compound, space group, theory, result
rhombohedral CaGeS2O8, R-3m, MACE-MPA-0 (machine-learned potential), "cell volume V (hexagonal axes, 36 atoms) 461.3 Å³; volume per atom 12.81 Å³"
monoclinic InGeSiSb, Cc, r2SCAN meta-GGA, volume of the unit cell (16 atoms) 440.6 Å³